GGA-PBEsol predicts that Sc2GaAlN4 (Imm2) has a cell volume V of 325.9 Å³ and a number of formula units Z of 4.
PET-OMat-S (machine-learned potential) gives Ag2SrSe2 (C2/c, No. 15) a cell volume V (Z = 4) of 529.2 Å³ and a volume per atom of 26.46 Å³.
r²SCAN predicts that AlGaCu2Te4 (I-4, No. 82) has a cell volume V of 437.9 Å³, a number of formula units Z of 2 and a volume per atom of 27.37 Å³.
optB88-vdW gives ordered SnS0.5Se0.5 (R-3m, No. 166) a cell volume V (hexagonal axes) of 328.7 Å³, a number of atoms in the cell of 12 and a volume per atom of 27.39 Å³.
GGA-PBEsol gives Ta2WRu9 (P4/mmm) a cell volume V (Z = 1) of 170.2 Å³.
GGA-PBEsol predicts that InNaS2 (I-42d, No. 122) has a cell volume V of 418.2 Å³ and a number of atoms in the cell of 16.
HSE06+D3(BJ) predicts that LaHCl2 (R3m) has a cell volume V (hexagonal axes, 12 atoms) of 259.7 Å³ and a volume per atom of 21.64 Å³.
r²SCAN predicts that Mg2Er (P63/mmc) has a cell volume V of 311.3 Å³ and a number of atoms in the cell of 12.
r²SCAN predicts that Ru3Ba4O10 (Cmce, No. 64) has a cell volume V (68 atoms) of 1005 Å³ and a volume per atom of 14.78 Å³.
GGA-PBEsol gives NiAgAsCl (R3m, No. 160) a cell volume V (hexagonal axes) of 208.7 Å³ and a number of atoms in the cell of 12.
MACE-MPA-0 (machine-learned potential) gives LaSO (Cmce, No. 64) a cell volume V (24 atoms) of 471.6 Å³.
rev-vdW-DF2 predicts that PtTiSi (P6_3mc, No. 186) has a cell volume V (Z = 2) of 92.45 Å³.
PET-MAD-S 1.6 (machine-learned potential) gives ordered Sn0.2Si0.8C (P3m1, No. 156) a cell volume V of 114.8 Å³, a number of atoms in the cell of 10 and a volume per atom of 11.48 Å³.
r²SCAN gives ScSe (P6_3mc, No. 186) a cell volume V of 109.2 Å³ and a number of atoms in the cell of 4.
r2SCAN+D4 predicts that SF2 (P2_1, No. 4) has a cell volume V of 95.58 Å³, a number of atoms in the cell of 6 and a volume per atom of 15.93 Å³.
r²SCAN predicts that ordered BaZn0.25Cd0.75Sn (Imm2, No. 44) has a cell volume V (24 atoms) of 812.0 Å³ and a volume per atom of 33.83 Å³.